Q: What does r²SCAN give for Na<sub>3</sub>LiN<sub>12</sub> [P422]?
A: The average volume per atom is 12.0 Å3/atom.

Q: What does r²SCAN give for RhIr [P4/mmm]?
A: The DOS within ~0.4 eV of E<sub>F</sub> is 1.134 states/eV per atom.